Calculated properties

Calculations on Sc2Pt4GeSi in Amm2 with r2SCAN yield an average QTAIM atomic volume of Sc of 10.3 Å³, an average QTAIM atomic volume of Pt of 21.3 Å³, an average QTAIM atomic volume of Ge of 13.4 Å³ and an average QTAIM atomic volume of Si of 10.6 Å³.
With r2SCAN, we obtain for YZrRu₂ in Fm3̄m an average QTAIM atomic volume of Y of 13.4 Å³, an average QTAIM atomic volume of Zr of 14.0 Å³ and an average QTAIM atomic volume of Ru of 22.9 Å³.
With r2SCAN, we obtain for La₂Rh₄ZnSn₃ in P4̄m2 an average QTAIM atomic volume of La of 22.4 Å³, an average QTAIM atomic volume of Rh of 22.3 Å³, an average QTAIM atomic volume of Zn of 15.2 Å³ and an average QTAIM atomic volume of Sn of 20.7 Å³.
With r2SCAN, we obtain for Ba2Pt4AgGe3 in P-4m2 an average QTAIM atomic volume of Ba of 23.6 Å³, an average QTAIM atomic volume of Pt of 24.1 Å³, an average QTAIM atomic volume of Ag of 18.4 Å³ and an average QTAIM atomic volume of Ge of 16.9 Å³.
With r2SCAN, we obtain for La₂CrO₆ in C2/c an average QTAIM atomic volume of La of 18.5 Å³, an average QTAIM atomic volume of Cr of 6.9 Å³ and an average QTAIM atomic volume of O of 14.1 Å³.
Calculations on Sc₆IrO₁₂ in R3̄ with r2SCAN yield an average QTAIM atomic volume of Sc of 8.5 Å³, an average QTAIM atomic volume of Ir of 10.6 Å³ and an average QTAIM atomic volume of O of 12.8 Å³.
With r²SCAN+rVV10, we obtain for CdC₁₂N₂H₁₀Br₂ in P1̄ an average QTAIM atomic volume of N of 13.8 Å³, an average QTAIM atomic volume of H of 6.0 Å³, an average QTAIM atomic volume of Cd of 16.3 Å³, an average QTAIM atomic volume of C of 10.6 Å³ and an average QTAIM atomic volume of Br of 35.7 Å³.
With r2SCAN, we obtain for TaCoB4 in P6/mmm an average QTAIM atomic volume of Ta of 10.8 Å³, an average QTAIM atomic volume of Co of 8.4 Å³ and an average QTAIM atomic volume of B of 7.3 Å³.